double perovskite barium indium niobate, hydrogen interstitial by r²SCAN, against HSE06's band edges → defect donor level below the conduction band edge 1.12 eV, acceptor charge transition level referenced to the VBM 4.00 eV, deepest defect level measured from the nearest band edge 1.12 eV, formation energy of H_i⁺ at the VBM relative to H₂ gas -1.53 eV
SrIn2O4 in Pnma, Mn on In's site by r²SCAN, against HSE06's band edges → defect donor level below the conduction band edge 1.12 eV, acceptor charge transition level referenced to the VBM 3.10 eV, deepest defect level measured from the nearest band edge 1.12 eV